DFT results

Within DFT-r2SCAN, Mg4MoPt15 (P4/mmm) is found to have a formation energy of -0.6 eV/atom.

CaLaSe2 (R-3m) was studied in r²SCAN+SOC, where its volume equals 27 Å³/atom.

Within r²SCAN+rVV10, tetragonal MnPd(101) on top of orthorhombic AlInN2(010) [wurtzite (10-10)] (remark: this method failed a lab check: work of separation) is found to have a work of separation of 2.34 J/m².

La2MnRhSi4 (Amm2) was studied in DFT-r2SCAN (remark: metallic, and in good metals electrons carry most of the heat), where its bulk over shear modulus equals 1.62, its longitudinal sound speed equals 5.68 km/s, its transverse sound speed equals 3.31 km/s, its mean sound speed equals 3.67 km/s, its Debye temperature equals 408 K and its minimum lattice thermal conductivity equals 0.96 W/(m K).

Sr2Cu2Ag (Immm) was studied in DFT-PBEsol, where its longitudinal speed of sound in a polycrystal equals 3.356 km/s, its transverse speed of sound in a polycrystal equals 1.634 km/s and its elastic Debye temperature equals 192.0 K.

Y9AlSi3S21 (R3) was studied in DFT-r2SCAN, where its energy above hull equals 0.0 meV/atom, its cohesive energy equals 5.33 eV/atom and its density equals 3.68 g/cm³.

Ba4SbN (C2/c) was studied in r²SCAN+rVV10, where its electrons outside the atoms per formula unit equals 0.02.

Within DD-RSH-CAM, a missing S atom (v_S) in NaBS2 (R-3c) (18e site (0.24, 0, 0.25)) (remark: further charges may be stable) is found to have a transition level above valence band (+2/+1) of 0.83 eV, a transition level below conduction band (+2/+1) of 3.81 eV, a transition level above valence band (+1/0) of 2.47 eV, a transition level below conduction band (+1/0) of 2.17 eV, a transition level above valence band (0/-1) of 3.94 eV and a transition level below conduction band (0/-1) of 0.71 eV.

AgMnCrCl6 (P-31c) was studied in r²SCAN+U, where its electron density of states mass equals 6.0 m_e, its effective density of conduction states at 300 K equals 3.7e+20 per cm³, its distance to the next conduction band of its spin equals 0.00 eV, its distance to the conduction bottom of the other spin equals 1.23 eV, its hole mass equals 1.9 m_e and its hole density of states mass equals 2.0 m_e.

Within DFT-r2SCAN, ScHf2CN2 (Pmma) is found to have a density of 10.35 g/cm³, an energy above competing phases of 15 meV/atom, a cohesive energy of 7.47 eV/atom and a states at Fermi level of 0.16 per eV per atom.

Within DFT-r2SCAN, the (111) face of ScRuPdGa (F-43m) (top layer Pd, then Ga and, on the other side, top layer Sc, then Ru) is found to have a mean surface energy of 1.93 J/m² and a mean tensile surface stress averaged over directions of 2.8 N/m.

Cd2AsI (I-42d) (under 2 GPa) was studied in DFT (LDA), where its theoretical band gap equals 0.6 eV.

Sr3ZnGe2O8 (P-3m1) was studied in DFT-r2SCAN, where its energy above hull equals 59 meV/atom, its cohesive energy equals 5.12 eV/atom and its density equals 5.25 g/cm³.

Within DFT-r2SCAN, Fe3Rh4Zn (R-3m) is found to have a shear modulus of 105 GPa, a Young's modulus of 270 GPa, a Poisson ratio of 0.29, a density of 10 g/cm³, a hydrostatic bulk modulus of 212 GPa and a universal anisotropy index of 0.24.

Within TM, orthorhombic tridymite (SiO2) (C222_1) (+1.6% (010) biaxial strain) is found to have an energy relative to the unstrained cell of 0.330 meV/atom and a mean in-plane stress, positive in tension of 0.613 GPa.

Hf2RhHg3 (P4mm) was studied in PET-MAD-S 1.6 (machine-learned potential), where its formation energy equals -0.2 eV/atom.